At the r2SCAN+rVV10 level, trigonal Se in P3_121, no. 152 (at a temperature of 600 K) shows a frequency below which heat is carried (50%) of 39 cm-1 and a frequency below which heat is carried (90%) of 118 cm-1.

At the DFT (r2SCAN) level, Al2 Ga1 Ni2 in P-3m1, no. 164 shows a permittivity at 633 nm (ε1) of 2.3 and a permittivity at 633 nm (ε2) of 16.